DFT results

## tetragonal La2Co3RuGe4 (P-4m2, No. 115)
PET-OMat-S (machine-learned potential) results
unit cell volume (Z = 1): 178.1 Å³

## rhombohedral CaHOF (R3m, No. 160)
r²SCAN results
unit cell volume (hexagonal axes, Z = 3): 164.2 Å³

## monoclinic Nd4Zn12PbSnGe4 (Pm, No. 6)
r²SCAN results
unit cell volume (22 atoms): 431.9 Å³

## tetragonal Ge3C (P-4m2, No. 115)
GFN1-xTB (tight binding) results
unit cell volume (Z = 1): 73.11 Å³

## SrLiAuGeS2Se2 (P1)
HSE results
unit cell volume: 193.1 Å³
number of formula units Z: 1

## orthorhombic TaNiGa (Cmcm, No. 63)
SevenNet-l3i5 (machine-learned potential) results
unit cell volume (12 atoms): 173.4 Å³

## monoclinic Tl3Be2Br11 (C2, No. 5)
r²SCAN+rVV10 results
unit cell volume (32 atoms): 976.0 Å³
volume per atom: 30.50 Å³

## WAl3N4 (P-6m2)
GGA-PBEsol results
unit cell volume: 72.00 Å³
number of formula units Z: 1
volume per atom: 8.999 Å³

## hcp iron
RPBE results
unit cell volume: 20.84 Å³
number of atoms in the cell: 2

## monoclinic HfGeN2 (C2/m, No. 12)
r²SCAN results
unit cell volume (16 atoms): 213.1 Å³

## hexagonal LaIr3Cu2 (P6/mmm, No. 191)
MACE-MPA-0 (machine-learned potential) results
unit cell volume: 103.6 Å³
number of formula units Z: 1
volume per atom: 17.26 Å³

## trigonal ordered Ba0.5Sr0.5O (P-3m1, No. 164)
GGA-PBEsol results
unit cell volume (8 atoms): 145.4 Å³

## orthorhombic MgPb2S3 (Immm, No. 71)
PET-OMAD-S (machine-learned potential) results
unit cell volume: 276.4 Å³
number of formula units Z: 2
volume per atom: 23.03 Å³

## CdGeO3 ilmenite (R-3)
optPBE-vdW results
unit cell volume (hexagonal axes, 30 atoms): 357.2 Å³

## cubic Ba2PbTiO6 (Fm-3m, No. 225)
GGA-PBE results
unit cell volume: 581.2 Å³
number of atoms in the cell: 40

## CaMo2O6 (C2/m)
GGA-PBEsol results
unit cell volume (18 atoms): 276.8 Å³